Simulation summary

| formula | space group | theory | result |
|---|---|---|---|
| HfTaO4 | P-4m2 | revPBE | unit-cell volume (Z = 1) 67.44 Å³ |
| Mg3Sn2ZnO6 | P4mm | rev-vdW-DF2 | unit-cell volume 196.6 Å³; number of formula units Z 1 |
| NaZnN | P63/mmc | rev-vdW-DF2 | unit-cell volume (6 atoms) 82.86 Å³ |
| cadmium metavanadate | Amm2 | GGA-PBEsol | unit cell volume (Z = 2) 307.8 Å³ |
| AcCuO2 | R-3m | r²SCAN | unit cell volume (hexagonal axes, Z = 3) 237.2 Å³ |
| MgO | Fm-3m | MS2 | unit-cell volume 74.72 Å³; number of atoms in the cell 8 |
| Sr3LuScO6 | R-3c | r²SCAN | volume of the unit cell (hexagonal axes, Z = 6) 968.2 Å³; volume per atom 14.67 Å³ |
| Y2RuCoZn | Imm2 | r²SCAN | unit cell volume 189.5 Å³; number of formula units Z 2 |
| Ti4RhAg | P4/mmm | r²SCAN+rVV10 | unit cell volume 96.45 Å³; number of formula units Z 1 |
| α-quartz germanium(IV) oxide | - | GGA-PBE | conventional cell volume 127.6 Å³; number of formula units Z 3; volume per atom 14.17 Å³ |
| AsS2 | P-3m1 | r²SCAN+D3(BJ) | cell volume V 59.86 Å³; number of atoms in the cell 3 |
| skutterudite CeFe4P12 | - | rev-vdW-DF2 | volume of the unit cell (34 atoms) 469.9 Å³; volume per atom 13.82 Å³ |
| KPdPaTe3 | Cmcm | r²SCAN+rVV10 | volume of the conventional unit cell (24 atoms) 734.6 Å³ |
| Al3GaN2PSb | Amm2 | GGA-PBEsol | volume of the conventional unit cell 261.4 Å³; number of formula units Z 2; volume per atom 16.34 Å³ |
| Na2SnTeO6 | R-3 | GGA-PBE | volume of the conventional unit cell (hexagonal axes, Z = 3) 359.2 Å³ |
| SrNbIr2Al | I-4m2 | r²SCAN | cell volume V 200.6 Å³; number of atoms in the cell 10 |
| V2Fe3C2 | C2/c | GGA-PBE | cell volume (28 atoms) 265.7 Å³; volume per atom 9.490 Å³ |
| Co4SiGe3 | Cm | BEEF-vdW | unit cell volume 207.9 Å³; number of formula units Z 2 |
| NiNb | P21/m | vdW-DF-cx | unit cell volume (Z = 2) 55.72 Å³ |
| MgCdZnS3 | P63mc | BLYP | unit cell volume (Z = 2) 289.6 Å³; volume per atom 24.14 Å³ |
| Sr2LiAuO4 | P4/mmm | MS-PBEl | unit-cell volume (8 atoms) 114.8 Å³; volume per atom 14.35 Å³ |
| TaRuCu | I4mm | r²SCAN | unit-cell volume 86.83 Å³; number of atoms in the cell 6; volume per atom 14.47 Å³ |
| Mo4SSe5Te2 | P3m1 | PBE+D3(BJ) | cell volume (12 atoms) 244.0 Å³; volume per atom 20.34 Å³ |
| ZrFeSn | F-43m | r²SCAN | cell volume V 246.7 Å³; number of formula units Z 4 |